Calculations on ErBa$_{3}$Sb$_{3}$ (C2/c) with r²SCAN+rVV10 shifted to the HSE06 gap yield a refractive index at 589 nm in a direction 10° from the a axis of 3.61, a refractive index at 589 nm for light polarized along b of 3.87 and a RI at 589 nm (19° from the c axis) of 3.84.
Calculations on LiK$_{2}$SbO$_{4}$ (I$\bar{4}$) with r²SCAN yield a magnitude of the Sb quadrupole coupling constant of 48.5 MHz, a highest zero-field quadrupole resonance frequency of the Sb nuclei of 14.6 MHz, a V$_{zz}$(O) of 11.3 ×10²¹ V/m², a η$_{Q}$(O) of 0.17, a magnitude of the O quadrupole coupling constant of 6.97 MHz and a highest zero-field quadrupole resonance frequency of the O nuclei of 2.08 MHz.
Calculations on TiMgLaN$_{3}$ (Pnma) with r²SCAN yield a net magnetic moment μ of 0.0 μB/atom.
With r²SCAN+rVV10, we obtain for La$_{2}$SiO$_{5}$ (100) (X1 oxyorthosilicate structure) with an Ir (111) overlayer (remark: this method failed a lab check: a work of adhesion's change between two substrates) a work of separation of 1.05 J m-2, a work of adhesion W$_{ad}$ (at most 2γ_metal) of 1.05 J m-2 and a Young's contact angle of 130 deg.
Calculations on interstitial H in ordered Cd$_{0.2}$Zn$_{0.8}$Se (R3m) with DD-RSH-CAM yield a transition level ε(+/-) measured from the VBM of 1.79 eV and a transition level ε(+/-) measured down from the CBM of 0.67 eV.
With r²SCAN+rVV10, we obtain for silicon(IV) selenide (SiSe$_{2}$) (I$\bar{4}$2d) a second-order elastic constant C$_{11}$ of 53.0 GPa, a second-order elastic constant C$_{12}$ of -0.5 GPa, a second-order elastic constant C$_{13}$ of 27.8 GPa, a second-order elastic constant C$_{33}$ of 46.5 GPa, a second-order elastic constant C$_{44}$ of 33.5 GPa and a second-order elastic constant C$_{66}$ of 14.1 GPa.
Calculations on FeLa$_{2}$Ge$_{4}$ (Amm2) with GGA-PBEsol (remark: the magnetic order is undecided) yield a net magnetic moment μ of 0.2 μB/atom.
With r²SCAN+rVV10, we obtain for PtBa$_{3}$ (Cmcm) an absorption cross section per unit volume of a small sphere in water from 400 to 700 nm of 34 μm²/μm³ and an absorption cross section per unit volume of a small sphere in water from 700 to 1350 nm of 7.8 μm²/μm³.
Calculations on a substitutional Br impurity at the S site (site 1 of 3) in ordered In$_{0.5}$Ga$_{0.5}$S$_{0.75}$Te$_{0.25}$ (P3m1) (1 of 12 replaced) with MACE-MPA-0+D3(BJ) (machine-learned potential) yield a substitutional energy of -0.1 eV.
Calculations on HfZr3Ru4 (R-3m) with r²SCAN yield a wavelength of the reflectance dip of 460 nm and a reflectivity at the dip of 47 %.
Calculations on Ga2SbAs (Pna21) with r²SCAN+rVV10 yield a net magnetic moment μ of 0.0 μB/atom.
Calculations on Pd$_{9}$NiFe$_{2}$ (P4/mmm) with r²SCAN yield a spontaneous magnetization of 0.74 T and a spin polarization of the density of states at the Fermi level of -62 %.